| crystal | symmetry | functional | remark | result |
|---|---|---|---|---|
| orthorhombic Ag2SnS2Se | #36 | r2SCAN meta-GGA | - | unit cell volume 614.5 Å³; number of formula units Z 4; volume per atom 25.61 Å³ |
| K3O(N3) | Cc | r2SCAN+rVV10 | - | unit cell volume (Z = 4) 537.6 Å³; volume per atom 19.20 Å³ |
| orthorhombic Hf3GeO8 | #47 | DFT (PBEsol) | - | unit cell volume (12 atoms) 122.7 Å³ |
| tetragonal Sr2ZnO2Cl2 | #139 | r2SCAN meta-GGA | - | unit cell volume (14 atoms) 252.6 Å³ |
| tetragonal MnNi2Si | #131 | DFT (PBEsol) | not the ground state | unit cell volume 179.1 Å³; number of atoms in the cell 16 |
| orthorhombic Mn2HgS3 | #44 | DFT (PBE) | - | unit cell volume 284.1 Å³; number of atoms in the cell 12 |
| CsCl-type cesium iodide | #221 | r2SCAN meta-GGA | - | unit cell volume 98.04 Å³; number of atoms in the cell 2 |
| monoclinic Ba3P14 | #12 | r2SCAN+rVV10 | - | unit cell volume (Z = 2) 925.1 Å³ |
| tetragonal CdBeCrF4 | #85 | r2SCAN+U | - | unit cell volume 240.8 Å³; number of formula units Z 2 |
| hexagonal Y5MgAl3 | #193 | r2SCAN meta-GGA | - | unit cell volume (Z = 2) 463.7 Å³ |
| rock-salt InN | Fm-3m | r2SCAN meta-GGA | - | unit cell volume (8 atoms) 101.0 Å³ |
| tetragonal Pt2AuCu5 | #139 | r2SCAN meta-GGA | - | unit cell volume (16 atoms) 212.9 Å³ |
| monoclinic Bi2Br4ICl | #8 | rVV10 | - | unit cell volume 582.1 Å³; number of formula units Z 2 |
| orthorhombic FeNi2 | #63 | r2SCAN meta-GGA | - | unit cell volume 132.0 Å³; number of atoms in the cell 12 |
| tetragonal NiPt2Fe | #123 | DFT (PBEsol) | - | unit cell volume (Z = 1) 52.79 Å³ |
| Ca4P2ClI | R-3m | r2SCANh+SOC | - | unit cell volume (hexagonal axes) 662.3 Å³; number of formula units Z 3 |
| monoclinic Sr2HfRuO6 | #12 | MACE-MPA-0 (machine-learned potential) | - | unit cell volume 265.4 Å³; number of formula units Z 2 |
| tetragonal NiPt3 | #123 | DFT (PBEsol) | not the ground state | unit cell volume 55.64 Å³; number of formula units Z 1; volume per atom 13.91 Å³ |
| tetragonal Sr2HfZrO6 | #87 | DFT (PBE) | - | unit cell volume (20 atoms) 281.6 Å³ |
| orthorhombic TaRh5 | #65 | r2SCAN meta-GGA | - | unit cell volume (Z = 2) 171.0 Å³; volume per atom 14.25 Å³ |
| hexagonal Pt2In | #194 | DFT (PBEsol) | - | unit cell volume (Z = 2) 99.77 Å³ |
| tetragonal RbAlHf2O6 | #123 | SevenNet-l3i5+D3(BJ) (machine-learned potential) | - | unit cell volume 144.3 Å³; number of atoms in the cell 10 |
| orthorhombic Ta3Nb2Re | #65 | r2SCAN+rVV10 | - | unit cell volume 411.6 Å³; number of atoms in the cell 24 |
| tetragonal In3N2P | #119 | HSE06 hybrid DFT | - | unit cell volume (Z = 2) 221.0 Å³; volume per atom 18.41 Å³ |